First-principles data

DFT-r2SCAN run on Mg5Au6Al (Immm) finished: unscreened intraband plasma energy = 7.75 eV, lowest unscreened intraband plasma energy over electric-field directions = 7.28 eV, lowest volume plasmon energy Ep = 14.83 eV, plasmonic figure of merit −ε′/ε″ at 633 nm = 1.8, fraction of incident sunlight absorbed by an opaque specimen = 16 %, T_lum (film thickness 10 nm) = 20 %
DFT-r2SCAN run on hexagonal Y3PtAg2In3 (#189) finished: unscreened intraband plasma energy = 3.59 eV, lowest unscreened intraband plasma energy over electric-field directions = 2.60 eV, lowest volume plasmon energy Ep = 12.45 eV, plasmonic figure of merit −ε′/ε″ at 633 nm = 0.09, fraction of incident sunlight absorbed by an opaque specimen = 45 %, T_lum (film thickness 10 nm) = 28 %
DFT-r2SCAN run on hexagonal Pr7Ni3 (#186) finished: unscreened intraband plasma energy = 1.82 eV, lowest unscreened intraband plasma energy over electric-field directions = 1.72 eV, lowest volume plasmon energy Ep = 11.37 eV, plasmonic figure of merit −ε′/ε″ at 633 nm = 0.20, fraction of incident sunlight absorbed by an opaque specimen = 35 %, T_lum (film thickness 10 nm) = 20 %
DFT-r2SCAN run on tetragonal BaAg2As2 (#139) finished: unscreened intraband plasma energy = 2.50 eV, lowest unscreened intraband plasma energy over electric-field directions = 2.27 eV, lowest volume plasmon energy Ep = 11.85 eV, fraction of incident sunlight absorbed by an opaque specimen = 58 %, hyperbolic bandwidth = 0.00 eV
r2SCAN+rVV10 run on tetragonal Ba4AlAs4 (#137) finished: unscreened intraband plasma energy = 1.64 eV, lowest volume plasmon energy Ep = 10.32 eV, fraction of incident sunlight absorbed by an opaque specimen = 74 %, T_lum (film thickness 10 nm) = 61 %, hyperbolic bandwidth = 0.00 eV, average imaginary part of the interband relative permittivity (800–2500 nm) = 3.5
DFT-r2SCAN run on tetragonal Ag5Au (#123) finished: unscreened intraband plasma energy = 8.82 eV, lowest unscreened intraband plasma energy over electric-field directions = 8.25 eV, plasmonic figure of merit −ε′/ε″ at 633 nm = 12, fraction of incident sunlight absorbed by an opaque specimen = 10 %, T_lum (film thickness 10 nm) = 61 %, hyperbolic bandwidth = 0.00 eV
DFT-r2SCAN run on Ti9GaAl2 (P4/mmm) finished: unscreened intraband plasma energy = 2.73 eV, lowest unscreened intraband plasma energy over electric-field directions = 2.57 eV, lowest volume plasmon energy Ep = 16.47 eV, plasmonic figure of merit −ε′/ε″ at 633 nm = 0.02, fraction of incident sunlight absorbed by an opaque specimen = 39 %, T_lum (film thickness 10 nm) = 20 %
DFT-r2SCAN run on orthorhombic ScZr2NiCu2Al3 (#38) finished: unscreened intraband plasma energy = 3.03 eV, lowest unscreened intraband plasma energy over electric-field directions = 2.64 eV, lowest volume plasmon energy Ep = 15.73 eV, fraction of incident sunlight absorbed by an opaque specimen = 44 %, T_lum (film thickness 10 nm) = 24 %, hyperbolic bandwidth = 0.00 eV
DFT-r2SCAN run on Sc2HfNi4Ge2Si2 (Immm) finished: unscreened intraband plasma energy = 2.79 eV, lowest unscreened intraband plasma energy over electric-field directions = 2.36 eV, lowest volume plasmon energy Ep = 18.26 eV, fraction of incident sunlight absorbed by an opaque specimen = 48 %, T_lum (film thickness 10 nm) = 24 %, hyperbolic bandwidth = 0.00 eV
DFT-r2SCAN run on Ca2RuGaN (P4/mmm) finished: unscreened intraband plasma energy = 4.63 eV, lowest unscreened intraband plasma energy over electric-field directions = 4.11 eV, lowest volume plasmon energy Ep = 9.18 eV, plasmonic figure of merit −ε′/ε″ at 633 nm = 0.70, fraction of incident sunlight absorbed by an opaque specimen = 33 %, T_lum (film thickness 10 nm) = 29 %
DFT-r2SCAN run on tetragonal Sr2In5Al3 (#115) finished: unscreened intraband plasma energy = 4.05 eV, lowest unscreened intraband plasma energy over electric-field directions = 1.79 eV, lowest volume plasmon energy Ep = 11.44 eV, plasmonic figure of merit −ε′/ε″ at 633 nm = 0.07, fraction of incident sunlight absorbed by an opaque specimen = 37 %, T_lum (film thickness 10 nm) = 15 %
DFT-r2SCAN run on monoclinic Ba2Pd6PtSb (#12) finished: unscreened intraband plasma energy = 2.67 eV, lowest unscreened intraband plasma energy over electric-field directions = 2.44 eV, plasmonic figure of merit −ε′/ε″ at 633 nm = 0.01, fraction of incident sunlight absorbed by an opaque specimen = 46 %, T_lum (film thickness 10 nm) = 26 %, hyperbolic bandwidth = 0.00 eV
DFT-r2SCAN run on tetragonal La2Ni3PtSi4 (#115) finished: unscreened intraband plasma energy = 4.29 eV, lowest unscreened intraband plasma energy over electric-field directions = 3.10 eV, lowest volume plasmon energy Ep = 15.65 eV, fraction of incident sunlight absorbed by an opaque specimen = 45 %, T_lum (film thickness 10 nm) = 31 %, hyperbolic bandwidth = 0.00 eV
DFT-r2SCAN run on tetragonal TiCu2Zn (#123) finished: unscreened intraband plasma energy = 6.40 eV, lowest unscreened intraband plasma energy over electric-field directions = 5.62 eV, lowest volume plasmon energy Ep = 13.90 eV, plasmonic figure of merit −ε′/ε″ at 633 nm = 0.29, fraction of incident sunlight absorbed by an opaque specimen = 36 %, T_lum (film thickness 10 nm) = 37 %
DFT-r2SCAN run on tetragonal Sr2Zn3GaGe4 (#115) finished: unscreened intraband plasma energy = 4.72 eV, lowest unscreened intraband plasma energy over electric-field directions = 0.95 eV, lowest volume plasmon energy Ep = 13.57 eV, fraction of incident sunlight absorbed by an opaque specimen = 42 %, T_lum (film thickness 10 nm) = 19 %, hyperbolic bandwidth = 0.87 eV
r2SCAN+rVV10 run on tetragonal La2MgNiBi (#123) finished: unscreened intraband plasma energy = 3.68 eV, lowest unscreened intraband plasma energy over electric-field directions = 2.34 eV, lowest volume plasmon energy Ep = 12.00 eV, fraction of incident sunlight absorbed by an opaque specimen = 50 %, T_lum (film thickness 10 nm) = 23 %, hyperbolic bandwidth = 0.00 eV
r2SCAN+rVV10 run on orthorhombic KZr2Te6 (#38) finished: unscreened intraband plasma energy = 4.00 eV, lowest unscreened intraband plasma energy over electric-field directions = 0.42 eV, lowest volume plasmon energy Ep = 15.05 eV, interband transition threshold = 0.45 eV, fraction of incident sunlight absorbed by an opaque specimen = 59 %, T_lum (film thickness 10 nm) = 53 %
r2SCAN+rVV10 run on monoclinic Zr4GeTe5 (#12) finished: unscreened intraband plasma energy = 2.73 eV, lowest unscreened intraband plasma energy over electric-field directions = 1.51 eV, lowest volume plasmon energy Ep = 17.30 eV, fraction of incident sunlight absorbed by an opaque specimen = 57 %, T_lum (film thickness 10 nm) = 39 %, hyperbolic bandwidth = 0.07 eV
DFT-r2SCAN run on tetragonal La2TiIr4Ga3 (#115) finished: unscreened intraband plasma energy = 2.67 eV, lowest unscreened intraband plasma energy over electric-field directions = 1.97 eV, lowest volume plasmon energy Ep = 13.99 eV, fraction of incident sunlight absorbed by an opaque specimen = 46 %, T_lum (film thickness 10 nm) = 22 %, hyperbolic bandwidth = 0.00 eV
DFT-r2SCAN run on orthorhombic VCoNi (#63) finished: unscreened intraband plasma energy = 2.44 eV, lowest unscreened intraband plasma energy over electric-field directions = 1.16 eV, lowest volume plasmon energy Ep = 14.97 eV, fraction of incident sunlight absorbed by an opaque specimen = 37 %, T_lum (film thickness 10 nm) = 9 %, hyperbolic bandwidth = 0.00 eV
DFT-r2SCAN run on hexagonal Ti5P3 (#193) finished: unscreened intraband plasma energy = 2.49 eV, lowest unscreened intraband plasma energy over electric-field directions = 2.07 eV, lowest volume plasmon energy Ep = 20.45 eV, plasmonic figure of merit −ε′/ε″ at 633 nm = 0.20, fraction of incident sunlight absorbed by an opaque specimen = 42 %, T_lum (film thickness 10 nm) = 25 %
DFT-r2SCAN run on La3Au4Ga4 (Immm) finished: unscreened intraband plasma energy = 4.09 eV, lowest unscreened intraband plasma energy over electric-field directions = 2.86 eV, lowest volume plasmon energy Ep = 12.54 eV, plasmonic figure of merit −ε′/ε″ at 633 nm = 0.28, fraction of incident sunlight absorbed by an opaque specimen = 40 %, T_lum (film thickness 10 nm) = 33 %
DFT-r2SCAN run on hexagonal CeNi2Al3 (#191) finished: unscreened intraband plasma energy = 3.43 eV, lowest unscreened intraband plasma energy over electric-field directions = 3.10 eV, lowest volume plasmon energy Ep = 15.54 eV, plasmonic figure of merit −ε′/ε″ at 633 nm = 0.01, fraction of incident sunlight absorbed by an opaque specimen = 44 %, T_lum (film thickness 10 nm) = 33 %
DFT-r2SCAN run on orthorhombic Ca2PtCuAl4 (#38) finished: unscreened intraband plasma energy = 4.57 eV, lowest unscreened intraband plasma energy over electric-field directions = 3.94 eV, lowest volume plasmon energy Ep = 14.37 eV, plasmonic figure of merit −ε′/ε″ at 633 nm = 0.10, fraction of incident sunlight absorbed by an opaque specimen = 40 %, T_lum (film thickness 10 nm) = 30 %
DFT-r2SCAN run on cubic SrMg (#221) finished: unscreened intraband plasma energy = 4.71 eV, lowest volume plasmon energy Ep = 8.16 eV, plasmonic figure of merit −ε′/ε″ at 633 nm = 0.32, fraction of incident sunlight absorbed by an opaque specimen = 35 %, T_lum (film thickness 10 nm) = 37 %, average imaginary part of the interband relative permittivity (800–2500 nm) = 16
DFT-r2SCAN run on monoclinic Hf4AuSb (#12) finished: unscreened intraband plasma energy = 3.64 eV, lowest unscreened intraband plasma energy over electric-field directions = 2.71 eV, lowest volume plasmon energy Ep = 16.52 eV, fraction of incident sunlight absorbed by an opaque specimen = 47 %, T_lum (film thickness 10 nm) = 22 %, hyperbolic bandwidth = 0.00 eV
DFT-r2SCAN run on Hf2NiAl3 (P63/mmc) finished: unscreened intraband plasma energy = 3.27 eV, lowest unscreened intraband plasma energy over electric-field directions = 2.59 eV, lowest volume plasmon energy Ep = 17.89 eV, fraction of incident sunlight absorbed by an opaque specimen = 45 %, T_lum (film thickness 10 nm) = 22 %, hyperbolic bandwidth = 0.00 eV
DFT-r2SCAN run on monoclinic CaPtAuSb2 (#11) finished: unscreened intraband plasma energy = 3.55 eV, lowest unscreened intraband plasma energy over electric-field directions = 2.56 eV, lowest volume plasmon energy Ep = 12.79 eV, fraction of incident sunlight absorbed by an opaque specimen = 45 %, T_lum (film thickness 10 nm) = 32 %, hyperbolic bandwidth = 0.00 eV
DFT-r2SCAN run on trigonal Zr10CuSn7 (#162) finished: unscreened intraband plasma energy = 2.48 eV, lowest unscreened intraband plasma energy over electric-field directions = 1.79 eV, lowest volume plasmon energy Ep = 16.08 eV, fraction of incident sunlight absorbed by an opaque specimen = 49 %, T_lum (film thickness 10 nm) = 25 %, hyperbolic bandwidth = 0.00 eV
DFT-r2SCAN run on cubic YTiIr2 (#225) finished: unscreened intraband plasma energy = 4.63 eV, lowest volume plasmon energy Ep = 13.22 eV, plasmonic figure of merit −ε′/ε″ at 633 nm = 0.35, fraction of incident sunlight absorbed by an opaque specimen = 40 %, T_lum (film thickness 10 nm) = 34 %, average imaginary part of the interband relative permittivity (800–2500 nm) = 44
DFT-r2SCAN run on orthorhombic BaNiGe3 (#63) finished: unscreened intraband plasma energy = 4.26 eV, lowest unscreened intraband plasma energy over electric-field directions = 3.19 eV, lowest volume plasmon energy Ep = 12.95 eV, plasmonic figure of merit −ε′/ε″ at 633 nm = 0.09, fraction of incident sunlight absorbed by an opaque specimen = 41 %, T_lum (film thickness 10 nm) = 25 %
DFT-r2SCAN run on tetragonal BaRh2B2N (#139) finished: unscreened intraband plasma energy = 4.52 eV, lowest unscreened intraband plasma energy over electric-field directions = 1.74 eV, lowest volume plasmon energy Ep = 13.41 eV, fraction of incident sunlight absorbed by an opaque specimen = 49 %, T_lum (film thickness 10 nm) = 31 %, hyperbolic bandwidth = 0.78 eV